Simulation summary

GaCsSb2 (space group C2/c) by HSE06 -> computed direct band gap 0.83 eV, computed band gap including spin-orbit coupling 0.53 eV, computed SOC-corrected minimum direct gap 0.79 eV
C21H14N2O3 (space group P21) by HSE06 -> computed direct band gap 3.69 eV, computed band gap including spin-orbit coupling 3.63 eV
V2InO6 (space group C2) by HSE06 -> computed direct band gap 1.99 eV
Ta2CeRbO7 (space group P4/mmm) by HSE06 -> computed direct band gap 2.81 eV
SnZnMgO4 (space group I-42d) by HSE06 -> computed direct band gap 4.03 eV
KMnCO3F (space group P-6c2) by GW (G₀W₀@r2SCAN) -> computed direct band gap 6.12 eV, computed band gap including spin-orbit coupling 6.04 eV, spectral weight of the quasiparticle peak at the VBM 0.77, CBM quasiparticle weight Z 0.87
CaMnGe (space group P4/nmm) by GW (G₀W₀@HSE06) -> computed direct band gap 0.76 eV, computed band gap including spin-orbit coupling 0.72 eV, spectral weight of the quasiparticle peak at the VBM 0.74, CBM quasiparticle weight Z 0.75
AsS2 (space group P-1) by HSE06 -> computed direct band gap 2.47 eV, computed band gap including spin-orbit coupling 2.31 eV
Fe2CuTlSe2S2 (space group P2) by HSE06 -> computed direct band gap 1.96 eV, computed band gap including spin-orbit coupling 1.94 eV
CH7N9 (space group P21/c) by HSE06 -> computed direct band gap 6.22 eV, computed band gap including spin-orbit coupling 6.22 eV
Li2Ba2UN4 (space group C2/m) by HSE06 -> computed direct band gap 1.94 eV, computed band gap including spin-orbit coupling 1.94 eV, computed SOC-corrected minimum direct gap 1.94 eV
NpBr3F (space group Ima2) by HSE06 -> computed direct band gap 2.50 eV
ZrTh2Sr3P6 (space group C2/m) by HSE06 -> computed direct band gap 1.00 eV, computed band gap including spin-orbit coupling 0.44 eV, computed SOC-corrected minimum direct gap 0.89 eV
SnCuY3Se7 (space group P63) by HSE06 -> computed direct band gap 1.93 eV, computed band gap including spin-orbit coupling 1.85 eV, computed SOC-corrected minimum direct gap 1.85 eV
ZrBr2 (zirconium dibromide) (space group P63/mmc) by HSE06+D3 -> computed direct band gap 1.86 eV, density 5.93 g cm⁻³, signed distance to the hull of all other phases (positive above) -86 meV atom⁻¹; vs measured: ZrBr2 (phase not stated): density 5 g/cm³
Bi3CaO4Br3 (space group I4mm) by HSE06 -> computed direct band gap 1.89 eV, computed band gap including spin-orbit coupling 1.51 eV, computed SOC-corrected minimum direct gap 1.60 eV
FrPH4 (space group Cmcm) by HSE06 -> computed direct band gap 3.36 eV, computed band gap including spin-orbit coupling 3.24 eV, computed SOC-corrected minimum direct gap 3.36 eV
Pt3FeSb3As3Te2 (space group P21) by HSE06 -> computed direct band gap 0.59 eV, computed band gap including spin-orbit coupling 0.50 eV
InYTeO6 (space group P312) by HSE06 -> computed direct band gap 4.83 eV, computed band gap including spin-orbit coupling 4.63 eV, computed SOC-corrected minimum direct gap 4.83 eV
AlGeSe (space group R-3m) by HSE06 -> computed direct band gap 1.45 eV, computed band gap including spin-orbit coupling 1.28 eV
PdRb2Te2 (space group Immm) by HSE06 -> computed direct band gap 2.02 eV
ordered ZnGe0.5Si0.5P2 (space group I-4) by r2SCANh -> computed direct band gap 2.11 eV, computed band gap including spin-orbit coupling 1.90 eV, density 3.81 g cm⁻³, signed distance to the hull of all other phases (positive above) 0 meV atom⁻¹
C20H20N6NiO10 (space group P-1) by HSE06 -> computed direct band gap 2.48 eV
Ga4CdSb4Se (space group R3m) by HSE06+D3 -> computed direct band gap 0.95 eV, computed band gap including spin-orbit coupling 0.72 eV, density 5.74 g cm⁻³, signed distance to the hull of all other phases (positive above) 8 meV atom⁻¹